DFT results

ScCu2Ga [Fm-3m], at the lattice parameters of ScNi2Ga by PBEsol => theoretical band gap 0.00 eV
rock salt SrO [Fm-3m], at 9 GPa by HSE06@PBE => theoretical band gap 4.99 eV; vs expt.: SrO (Fm-3m) at ambient pressure: band gap 5.7 eV
LuYAl2O6 [Pmc21] by DD-r2SCANH with spin-orbit coupling => theoretical band gap 8.87 eV
GeSiS4 [I-4] by HSE06 => theoretical band gap 3.51 eV
Cs2HgS2 [Pbam] by r2SCAN+rVV10 => theoretical band gap 2.60 eV
ScZrAu2Si2 [P-6m2] by r2SCAN => theoretical band gap 0.00 eV
YAl3O6 [C2/m] by HSE06 => theoretical band gap 6.73 eV
Ca2GeSiN4 [Cm] by HSE06 => theoretical band gap 3.65 eV
cubic perovskite CsCdF3 [Pm-3m] by GW (G0W0 from PBE) => theoretical band gap 6.07 eV
Sr2Ni5Si3 [Ibam] by r2SCAN+rVV10 => theoretical band gap 0.00 eV
PbCdIn2Te4 [C2] by HSE06 => theoretical band gap 1.10 eV
InGaO3 [R-3], (0001) surface plane, 18.8 Å thick film by LDA => theoretical band gap 1.61 eV; vs expt.: bulk InGaO3 (β-Ga2O3 type, C2/m): band gap 3.3 eV (approximate)